Computed values

## RuPtGa2 in P4/mmm, #123
LDA results
volume of the unit cell: 54.48 Å³
number of formula units Z: 1
volume per atom: 13.62 Å³